Computed values

crystal & symmetry & method & remark & result \\
\hline
Sr4SSe3 & R-3m & GGA-PBE & - & volume of the unit cell (hexagonal axes, 24 atoms) 729.2 Å³ \\
rock-salt CsH & Fm-3m & PET-OMat-S (machine-learned potential) & - & volume of the unit cell 267.8 Å³; number of atoms in the cell 8 \\
(POBr3)(P4O9) & R3m & r2SCAN+D4 & - & cell volume (hexagonal axes) 999.0 Å³; number of formula units Z 3 \\
K2HfF6 (potassium fluorohafnate) & P-3 & r2SCAN+rVV10 & - & conventional cell volume 136.6 Å³; number of atoms in the cell 9 \\
Mo3ReS4Te4 & Pm & rev-vdW-DF2 & - & conventional cell volume (12 atoms) 254.7 Å³ \\
intermetallic BaZnIn & C2/m & r2SCAN meta-GGA & - & volume of the conventional unit cell 353.5 Å³; number of atoms in the cell 12; volume per atom 29.46 Å³ \\
Fe3Pd2 & I4/mmm & MACE-MPA-0 (machine-learned potential) & - & volume of the unit cell 136.7 Å³; number of formula units Z 2; volume per atom 13.67 Å³ \\
LiBi4Cu3W8O32 & P-1 & HSE06 hybrid DFT & - & unit cell volume (48 atoms) 642.2 Å³; volume per atom 13.38 Å³ \\
ZnFe2AsO4 & C2/c & r2SCAN+U & - & cell volume V (32 atoms) 364.2 Å³ \\
Nb2C & Pnma & r2SCAN meta-GGA & - & unit-cell volume (12 atoms) 168.7 Å³ \\
LaCuSbO & P4/nmm & PW91 & doubtful: it relaxed to a cell whose proportions differ from the given one's by over 8% & conventional cell volume (8 atoms) 166.3 Å³ \\
niobium sulfide Nb3S5 & P1 & r2SCAN meta-GGA & - & cell volume 294.6 Å³; number of atoms in the cell 16 \\
SnMgTe2 & P-6m2 & rev-vdW-DF2 & - & volume of the conventional unit cell (8 atoms) 317.5 Å³ \\
intermetallic PdAuBi4 & P2_1/c & GGA-PBEsol & - & unit cell volume (Z = 2) 315.8 Å³ \\
W (tungsten) & Cccm & HSE06 hybrid DFT & - & unit cell volume (12 atoms) 195.5 Å³ \\
intermetallic ZrCuIn & P6_3mc & r2SCAN meta-GGA & - & unit cell volume (6 atoms) 114.0 Å³ \\
rutile FeF2 & P42/mnm & SevenNet-0 (machine-learned potential) & - & volume of the conventional unit cell (Z = 2) 76.72 Å³ \\
intermetallic BaNiZn3 & Cmcm & r2SCAN meta-GGA & - & volume of the unit cell 391.4 Å³; number of atoms in the cell 20; volume per atom 19.57 Å³ \\
intermetallic LaHg2 & P6/mmm & GGA-PBEsol & - & conventional cell volume (Z = 1) 75.78 Å³ \\
ScInSiGeO7 & P1 & SevenNet-l3i5 (machine-learned potential) & - & volume of the unit cell (11 atoms) 139.0 Å³ \\
AuGaTeSe & I2_12_12_1 & HSE06 hybrid DFT & - & cell volume V 437.9 Å³; number of formula units Z 4; volume per atom 27.37 Å³ \\
lithium palladium arsenide LiPdAs & P6_3/mmc & r2SCAN meta-GGA & - & unit cell volume 90.90 Å³; number of atoms in the cell 6 \\
TlBaOBr & P2_1/m & rev-vdW-DF2 & - & cell volume (Z = 2) 211.4 Å³; volume per atom 26.42 Å³ \\
indium niobium oxide InNbO3 & C2/m & HSE06 hybrid DFT & - & cell volume V (Z = 8) 694.0 Å³; volume per atom 17.35 Å³ \\
SnGe2 & P-3m1 & r2SCAN+SOC & - & unit cell volume 160.9 Å³; number of atoms in the cell 6 \\
In2Ge2Ga2Te5Se & Amm2 & PET-MAD-S 1.6 (machine-learned potential) & - & unit cell volume (24 atoms) 656.1 Å³ \\
TiSnS3Te & P3m1 & DFT-LDA & - & cell volume 131.1 Å³; number of atoms in the cell 6; volume per atom 21.85 Å³ \\
HgHCl & P1 & HSE06+D3(BJ) & - & conventional cell volume (Z = 2) 135.5 Å³ \\
potassium sodium antimonide K2NaSb & P6_3mc & PET-OMAD-S (machine-learned potential) & - & volume of the unit cell 303.2 Å³; number of formula units Z 2 \\
intermetallic LiCa3Ru2Ga6 & R3m & HSE06 hybrid DFT & - & conventional cell volume (hexagonal axes) 661.7 Å³; number of atoms in the cell 36 \\
zirconium carbide Zr3C2 & R-3c & GGA-PBEsol & - & cell volume V (hexagonal axes, Z = 6) 451.9 Å³; volume per atom 15.06 Å³ \\
Ba8PdAg2Au & P2/m & r2SCAN meta-GGA & - & unit cell volume 593.3 Å³; number of formula units Z 1 \\